Simulation summary

compound & symmetry & system & theory & remark & result \\
\hline
RuO₂ (ruthenium(IV) oxide) & P4₂/mnm & - & r²SCAN & - & thermal pressure slope ∂Pth/∂T along a at room temperature 3.8 MPa/K; b-axis thermal pressure coefficient at room temperature 3.8 MPa/K; c-axis thermal pressure coefficient at room temperature 2.0 MPa/K \\
In₁₂ScY₃ & P4/mmm & - & r²SCAN & - & E_form -0.49 eV atom⁻¹ \\
WOF₄ (tungsten oxytetrafluoride) & P1̄ & - & HSE06, corrected for spin-orbit coupling & it relaxed far from the starting structure & calculated band gap Eg 6.53 eV \\
TiSn(PO4)2 & P21/m & - & r²SCAN+rVV10 & - & bulk modulus of elasticity 47.7 GPa \\
Pm3̄m PrCd(100) deposited on F4̄3m NbFeSb(100) & - & - & r²SCAN+rVV10 & this method failed a lab check: work of separation & work of separation per unit area 2.72 J m-2 \\
Ir₂CaSrN₂ & P4̄m2 & - & r²SCAN & - & g(EF) 0.26 per eV per atom \\
PtZrHf & Pnma & - & r²SCAN & - & per-atom electron population of the occupied Hf(5d) states 3.0; mean energy of the filled hafnium 5d states measured from the Fermi level -2.74 eV; per-atom electron population of the occupied Zr(4d) states 3.0; mean energy of the filled zirconium 4d states measured from the Fermi level -2.26 eV; per-atom electron population of the occupied Pt(5d) states 8.7; mean energy of the filled platinum 5d states measured from the Fermi level -4.60 eV \\
CrNb₅ & Cmmm & (0 1 0) surface, 20.0 Å thick layer & r²SCAN+rVV10 & - & density of states within about 0.2 eV of the Fermi energy 1.173 states/eV per atom \\
Pm3̄m SrMg(100) deposited on Fm3̄m CaO(100) & - & - & r²SCAN+rVV10 & this method failed a lab check: work of separation & work of separation per unit area 0.774 J m-2 \\
LuTaO₄ (lutetium tantalate) & I4₁/a & (1 1 2) surface, terminated by O over 2 O, from the bulk band edges & r²SCAN & - & surface ionisation energy 7.96 eV \\
Cd4Al6O12S & I-43m & - & GW (G₀W₀@r²SCAN) & - & calculated band gap Eg 5.41 eV \\
TiHf₂Mg₃N₆ & C2/m & - & r²SCAN & - & electron density-of-states effective mass 0.76 mₑ; conduction-band effective DOS at room temperature 1.6e+19 cm⁻³; energy separation to the next conduction band 0.94 eV; valence-band hole effective mass 0.65 mₑ; hole density-of-states effective mass 1.1 mₑ; effective valence band density of states (300 K) 2.7e+19 cm⁻³ \\